- Fe3Ni2 (C2/m, No. 12): PBEsol cell volume V 109.0 Å³, number of atoms in the cell 10
- Au2Ag8InSb (C2/m, No. 12): HSE06 cell volume V 445.3 Å³, number of formula units Z 2
- Rh3PtAl4 (P4/mmm): PBEsol cell volume V (8 atoms) 107.5 Å³, volume per atom 13.43 Å³
- Sr2RuInO6 (Fm-3m, No. 225): HSE12s (remark: not the ground state) cell volume V (40 atoms) 514.2 Å³
- Ga2AlBAs4 (R3m): r²SCAN0+SOC cell volume V (hexagonal axes) 485.6 Å³, number of atoms in the cell 24, volume per atom 20.23 Å³
- NbNi2Rh (Pmmn): r2SCAN cell volume V (Z = 2) 103.1 Å³
- Bi2Sb2S3Te3 (Pm, No. 6): r²SCAN+D3(BJ)+SOC cell volume V 302.2 Å³, number of formula units Z 1, volume per atom 30.22 Å³
- Nb3Ru (Pm-3n): PBEsol cell volume V 132.9 Å³, number of atoms in the cell 8
- Ni3Ga2Ge (P-3m1): r2SCAN cell volume V (6 atoms) 72.42 Å³
- Rb2NaInCl6 (P21/c, No. 14): r²SCAN+rVV10 cell volume V (20 atoms) 550.0 Å³, volume per atom 27.50 Å³
- Ba3Sr3Ge2O2 (R-3m, No. 166): MACE-MPA-0 (machine-learned potential) cell volume V (hexagonal axes) 857.6 Å³, number of formula units Z 3, volume per atom 28.59 Å³
- Pb2HgS2Se (P-3m1, No. 164): OFR2 cell volume V 149.0 Å³, number of atoms in the cell 6